Simulation summary

crystal; symmetry; method; ΔE_coh (DMC − DFT) [eV atom⁻¹]
tetragonal Na3PS4; P-421c, no. 114; diffusion Monte Carlo on cohesion (with LDA's fixed nodes, against r2SCAN+rVV10); -0.14